When ZrCO4 (I41/amd) is calculated with r²SCAN (remark: doubtful: it includes the strain energy of another functional's geometry), the enthalpy of formation is -2.50 eV atom⁻¹.